First-principles data

At the HSE06 hybrid DFT level, Cr1 O6 Sb1 Sn1 in P42nm, #102 (remark: the magnetic order is undecided) shows a magnetic moment per formula unit of 0.00 μB.

At the r²SCAN+rVV10 level, Al4 S3 Te3 in Cm, #8 shows a magnetic moment per formula unit of 0.00 μB.

According to HSE12, calcium iron silicide (CaFe2Si2) in I4/mmm, #139 (remark: other calculations of this phase find no net moment) has a magnetic moment per formula unit of 6.05 μB.

According to r2SCAN meta-GGA, TiCoNiAl intermetallic in F-43m, #216 has a magnetic moment per formula unit of 2.0 μB.

At the r2SCAN meta-GGA level, cerium silver germanide (Ce3Ag4Ge4) in Immm, #71 shows a magnetic moment per formula unit of 0.00 μB.

According to r²SCAN+rVV10, barium tin nitride (Ba6SnN2) in C2/c, #15 has a magnetic moment per formula unit of 0.00 μB.

According to r2SCAN meta-GGA, Cu2NbO4F in P21/c (remark: the magnetic order is undecided) has a magnetic moment per formula unit of 1.00 μB.

According to r²SCAN+U, lithium iron fluoride (LiFe2F6) in C2, #5 has a magnetic moment per formula unit of 7.00 μB.